DFT results

Formula  Symmetry  Method  Incompressibility [GPa]
C₂₂H₂₀N₂O₈  P1̄, No. 2  r²SCAN+rVV10  18